Computed values

compound	space group	method	result
BaCoPaO5	C2/c	r2SCAN+U	AFM–PM transition temperature TN 13 K; MFA critical temperature Tc 28 K; asymptotic Curie temperature -40 K; magnon band width 4.4 meV; maximum spin wave speed c_max 2.5 km/s; velocity of the slowest spin waves 0.37 km/s
Sc3Ag3VSe8	#166	r2SCAN	electronic density of states near the Fermi level (within about 0.4 eV) 0.392 states/eV per atom; degree of spin polarisation around EF 38.09 %; largest local magnetic moment (spin contribution) 1.680 μ_B